HSE run on Pd5Sn7 [I4mm], -4.5% uniaxial strain along [100], other dimensions held finished: near-Fermi-level density of states (DOS, window half-width ≈ 0.4 eV) = 0.273 states/eV per atom, strain energy Es = 22.32 meV per atom, σ_uniaxial (tensile > 0) = -8.070 GPa
r2SCAN+rVV10 run on arachno-tetraborane [P21/c] finished: me* along b = 1.2 m_e, effective electron mass at 23° to the a* axis = 1.4 m_e, electron mass 3° off the [10−1] direction = 1.4 m_e
r2SCAN+U run on BaF5Mo [P212121] finished: Vzz at the Ba nucleus = 4.44 ×10²¹ V/m², barium electric field gradient (EFG) asymmetry parameter = 0.32, unsigned quadrupole coupling constant (QCC) of Ba = 25.4 MHz, highest Ba NQR frequency = 12.9 MHz, Vzz at the Mo nucleus = -3.50 ×10²¹ V/m², molybdenum electric field gradient (EFG) asymmetry parameter = 0.29
r2SCAN with spin–orbit coupling run on Ba2BiAlO6 [Fm-3m], holes (remark: The undoped crystal's own electrons and holes change the coefficient by 10 μV/K or more up to 10¹⁸ per cm³ at 300 K, up to 10²⁰ at 600 K and up to 10²⁰ at 900 K, and the second set's often at heavier doping and lower temperature too. Those values, of which some even have their sign reversed, hang on the gap, and on giving electrons and holes the same relaxation time. r2SCAN usually makes a gap too narrow. HSE06 gives these bands a gap of 1.24 eV) finished: Seebeck coefficient (1e+18 cm⁻³ doping, 900 K) = -122 uV/K, Seebeck coefficient (1e+19 cm⁻³ doping, 900 K) = -97 uV/K, Seebeck coefficient (1e+20 cm⁻³ doping, 900 K) = 248 uV/K, Seebeck coefficient (1e+21 cm⁻³ doping, 900 K) = 243 uV/K